DFT results

| formula | symmetry | theory | Cs 5p PDOS per atom integrated over occupied states | VBM-referenced center of mass of the occupied Cs 5p partial DOS [eV] | Br 4p PDOS per atom integrated over occupied states | VBM-referenced center of mass of the occupied Br 4p partial DOS [eV] |
|---|---|---|---|---|---|---|
| Cs4Sr3Br10 | I4/mmm | r²SCAN+rVV10 | 6.0 | -6.70 | 5.8 | -0.86 |